[r²SCAN] a-W₆₀Si₂₀N₂₀ (remark: a learned potential made the glass): total DOS at the Fermi level = 0.43 per eV per atom, bare band specific-heat coefficient γb = 1.2 ×10⁻⁴ k_B/K per atom
[r²SCAN+U] CuNiCoO₄ (Imma): D(EF) = 0.26 per eV per atom, bare Sommerfeld coefficient = 4.27 mJ/(mol K²), calculated density = 6.13 g/cm3
[r²SCAN] amorphous W67Si33 (remark: a learned potential made the glass): total DOS at the Fermi level = 0.51 per eV per atom, bare band specific-heat coefficient γb = 1.4 ×10⁻⁴ k_B/K per atom
[r²SCAN] Zr₆₂Si₂₆Ti₁₂ metallic glass (remark: a learned potential made the glass): total DOS at the Fermi level = 0.87 per eV per atom, bare band specific-heat coefficient γb = 2.4 ×10⁻⁴ k_B/K per atom
[r²SCAN] Sm₂Mo₂C₃ (C2/m): D(EF) = 0.44 per eV per atom, bare Sommerfeld coefficient = 7.28 mJ/(mol K²), calculated density = 8.04 g/cm3
[r²SCAN] amorphous Zr50B31Al19 (remark: a learned potential made the glass): total DOS at the Fermi level = 0.55 per eV per atom, bare band specific-heat coefficient γb = 1.6 ×10⁻⁴ k_B/K per atom
[r²SCAN] a-Zr₅₁Si₂₉N₂₀ (remark: a learned potential made the glass): total DOS at the Fermi level = 0.42 per eV per atom, bare band specific-heat coefficient γb = 1.2 ×10⁻⁴ k_B/K per atom
[r²SCAN] amorphous Mo68Ni18P14 (remark: a learned potential made the glass): total DOS at the Fermi level = 0.73 per eV per atom, bare band specific-heat coefficient γb = 2.0 ×10⁻⁴ k_B/K per atom
[r²SCAN] Ni₅₀B₃₀W₂₀ metallic glass (remark: a learned potential made the glass): total DOS at the Fermi level = 0.57 per eV per atom, bare band specific-heat coefficient γb = 1.6 ×10⁻⁴ k_B/K per atom
[r²SCAN+U] YbCu2Mo3O12 (P21/m): D(EF) = 0.36 per eV per atom, bare Sommerfeld coefficient = 15.3 mJ/(mol K²), calculated density = 5.34 g/cm3, DFT+SOC formation energy = -1.971 eV/atom, N(EF) with SOC = 0.43 per eV per atom
[r²SCAN] Mo₆₇Si₃₃ metallic glass (remark: a learned potential made the glass; some cells are partly ordered): total DOS at the Fermi level = 0.62 per eV per atom, bare band specific-heat coefficient γb = 1.8 ×10⁻⁴ k_B/K per atom
[r²SCAN] SmCuAl (P-62m): D(EF) = 0.63 per eV per atom, bare Sommerfeld coefficient = 4.47 mJ/(mol K²), calculated density = 6.74 g/cm3